DFT results

r2SCAN+rVV10 predicts that Ta2Te in P4/nmm has a magnetic moment of 0.00 μB per formula unit.
vdW-DF3-opt2 gives BaS3Ta in P63/mmc a magnetic moment per formula unit of 0.00 μB.
GGA-PBE gives Ba2NiGe3 in Fddd a magnetic moment of 0.00 μB/formula unit.
r2SCAN+U gives pyrochlore Lu2Mn2O7 (remark: the magnetic order is undecided) a magnetic moment of 6.00 μB/formula unit.
r²SCAN predicts that Al4La2Th in Immm has a magnetic moment of 0.97 μB per formula unit.
r2SCAN+U gives AlCuFeO4 in P4122 a net magnetic moment of 4.00 μB per formula unit.
r²SCAN predicts that Cu3LaO4 in Pm-3n has a net magnetic moment of 0.00 μB per formula unit.
rMS-RPBEl gives Sr2HfFeO6 in Fm-3m (remark: other calculations of this phase find no net moment) a magnetic moment of 2.00 μB/formula unit.
GGA-PBEsol gives MgZr63 in Im-3m a total spin moment of 0.00 μB per formula unit.
GGA-PBEsol gives FeHfNiO6Ti in R3 (remark: another spin order may be lower) a total magnetic moment per formula unit of 6.0 μB.
GGA-PBEsol gives CoFe2NiPt2 in P4mm (remark: another spin order may be lower) a total spin moment of 8.80 μB per formula unit.
r²SCAN gives La6RhZn in I4/mmm a magnetic moment per formula unit of 0.00 μB.
r2SCAN+rVV10 gives AsInSe in Cmcm a total magnetic moment of 0.00 μB per formula unit.
revTPSS predicts that 1T-CrTe2 has a total spin moment of 2.48 μB per formula unit.
r2SCAN+rVV10 gives Ag2Cl8MgSn2 in P-1 a total magnetic moment per formula unit of 0.00 μB.
vdW-DF-cx predicts that kawazulite (Bi2SeTe2) has a total magnetic moment per formula unit of 0.00 Bohr magnetons.